When BaPu(PO4)2 (space group C2/m) is calculated with r2SCAN meta-GGA, the volume of the conventional unit cell is 367.9 Å³ and the number of formula units Z is 2. When Au2In3Sn (space group R-3m) is calculated with SevenNet-l3i5 (machine-learned potential), the cell volume (hexagonal axes) is 909.2 Å³, the number of atoms in the cell is 36 and the volume per atom is 25.26 Å³. When WRu5Si4 (space group P4/mmm) is calculated with DFT (PBEsol), the unit-cell volume is 127.2 Å³, the number of atoms in the cell is 10 and the volume per atom is 12.72 Å³. When RbSrCO3F (space group P-6m2) is calculated with DFT-LDA, the unit-cell volume (7 atoms) is 108.4 Å³ and the volume per atom is 15.48 Å³.